Computed values

Crystal; Space group; Functional; Result
Ba3Zn2Sb4; C2/m; SCAN+rVV10; cell volume V (18 atoms) 592.7 Å³
ZrTaGe2; Pmmm; DFT-PBEsol; cell volume V (Z = 1) 69.85 Å³
GaZn3PAs2; P-6m2, No. 187; PET-OMAD-S (machine-learned potential); cell volume V (7 atoms) 136.4 Å³
Ag4Ga4Se7S; P1; DFT-PBEsol; "cell volume V 382.0 Å³; number of formula units Z 1"
TaMnBiO6; P312, No. 149; DFT (r2SCAN); "cell volume V 113.2 Å³; number of atoms in the cell 9"
Cu5Lu3Tl2S8; Cm, No. 8; DFT (r2SCAN); "cell volume V 706.7 Å³; number of formula units Z 2"
GeSiCSn; Pmn2_1, No. 31; DFT (LDA); "cell volume V 140.3 Å³; number of atoms in the cell 8"
V4N3; Fmmm; DFT-PBEsol; "cell volume V 259.4 Å³; number of formula units Z 4"
copper(II) molybdate; P-1, No. 2; r²SCAN+U; cell volume V (Z = 2) 144.5 Å³
In2Pt2Sc; P-3m1, No. 164; r²SCAN+rVV10; cell volume V (5 atoms) 98.90 Å³
Cu(BF4)F; Pnma; r²SCAN+U+rVV10; cell volume V (28 atoms) 317.5 Å³
NaFe4Sb12; Im-3; PET-OMat-S (machine-learned potential); "cell volume V 780.5 Å³; number of formula units Z 2"